| Formula | Symmetry | Method | Result |
|---|---|---|---|
| manganese(II) metasilicate | R-3 | PBEsol | volume of the unit cell (hexagonal axes) 282.2 Å³; number of formula units Z 6; volume per atom 9.407 Å³ |
| Hf3Ge2 | P4/mbm | PET-MAD-S 1.6 (machine-learned potential) | volume of the unit cell (10 atoms) 186.6 Å³ |
| B1 Be1 Zr1 | Imma | r2SCAN+rVV10 | volume of the unit cell (Z = 4) 140.6 Å³ |
| Mg5 O6 V1 | R-3m | r2SCAN | volume of the unit cell (hexagonal axes, 36 atoms) 339.1 Å³ |
| Ba1 Cu1 Ge3 | I4mm | vdW-DF2 | volume of the unit cell 246.8 Å³; number of formula units Z 2 |
| Mo1 Nb1 O6 Sr2 | P4/mmm | LDA | volume of the unit cell 123.6 Å³; number of atoms in the cell 10; volume per atom 12.36 Å³ |
| In2Cu | P-3m1 | PET-MAD-S 1.6 (machine-learned potential) | volume of the unit cell 125.8 Å³; number of formula units Z 2 |
| Se1 Ta1 Ti1 | P4/nmm | optB86b-vdW | volume of the unit cell 109.7 Å³; number of atoms in the cell 6; volume per atom 18.29 Å³ |
| Hf1 S2 Se2 Te1 | P-1 | LDA | volume of the unit cell 283.4 Å³; number of formula units Z 2 |
| samarium zirconate | Fd-3m | r2SCAN | volume of the unit cell 1198 Å³; number of formula units Z 8; volume per atom 13.61 Å³ |
| B4 Hf8 O3 | R-3m | r2SCAN | volume of the unit cell (hexagonal axes) 621.0 Å³; number of atoms in the cell 45; volume per atom 13.80 Å³ |
| Ti4AsSbBi2 | P2/m | PBEsol | volume of the unit cell 166.5 Å³; number of formula units Z 1; volume per atom 20.81 Å³ |
| Pd3 Rh1 | Pmmn | PET-OMat-S (machine-learned potential) | volume of the unit cell 120.7 Å³; number of formula units Z 2 |
| 1T-HfS2 | P-3m1 | PBE+D3(BJ) | volume of the unit cell (3 atoms) 64.52 Å³ |
| BaSrZnAs2 | P3m1 | PBEsol | volume of the unit cell 142.1 Å³; number of formula units Z 1; volume per atom 28.42 Å³ |
| demicheleite-(Cl) (bismuth sulfide chloride) | Pnma | PBE+D3(BJ) | volume of the unit cell (Z = 4) 303.4 Å³ |
| silicon monotelluride | P63mc | BEEF-vdW | volume of the unit cell 133.0 Å³; number of atoms in the cell 4 |
| Ag1 Cu1 Fr2 Te4 Ti1 | C222 | PET-MAD-S 1.6+D3(BJ) (machine-learned potential) | volume of the unit cell 624.4 Å³; number of atoms in the cell 18; volume per atom 34.69 Å³ |
| AgCu | C2/m | r2SCAN | volume of the unit cell (Z = 4) 115.5 Å³ |
| CsTaBr6 | C2/m | HSE06 | volume of the unit cell 670.0 Å³; number of formula units Z 2 |
| Cd2 Ga1 Na1 Se4 | Pmn21 | r2SCAN | volume of the unit cell 448.6 Å³; number of formula units Z 2 |
| CaGaAlSe2S2 | P21 | HSE06 | volume of the unit cell (14 atoms) 345.0 Å³; volume per atom 24.64 Å³ |
| Ca1 O6 Pb2 Pt1 | Cmmm | optB88-vdW | volume of the unit cell 300.8 Å³; number of atoms in the cell 20 |
| Br3 I1 O1 Tl1 W1 | Cm | r2SCAN+rVV10 | volume of the unit cell (Z = 2) 380.1 Å³ |
| Cl5 Hg2 Zr1 | I4/m | r2SCAN+D4 | volume of the unit cell 473.1 Å³; number of atoms in the cell 16 |
| Ba2 Ga4 Pt1 Zn3 | P-4m2 | r2SCAN | volume of the unit cell 217.9 Å³; number of atoms in the cell 10 |
| F4 O1 Pu4 S3 | I-42m | SevenNet-l3i5 (machine-learned potential) | volume of the unit cell 455.7 Å³; number of atoms in the cell 24 |
| C5 Si3 W2 | P3m1 | MACE-MPA-0 (machine-learned potential) | volume of the unit cell (Z = 1) 113.8 Å³ |
| Fe1 Pt2 | P-62m | r2SCAN | volume of the unit cell (9 atoms) 130.0 Å³ |
| Hf5 Si3 Zr1 | Amm2 | TM | volume of the unit cell 336.1 Å³; number of formula units Z 2; volume per atom 18.67 Å³ |
| Li1 Rh1 Se2 | P-3m1 | PET-OMat-S (machine-learned potential) | volume of the unit cell (Z = 1) 73.11 Å³; volume per atom 18.28 Å³ |
| C1 Li4 N3 P1 Si1 | Amm2 | PBEsol | volume of the unit cell 323.9 Å³; number of atoms in the cell 20 |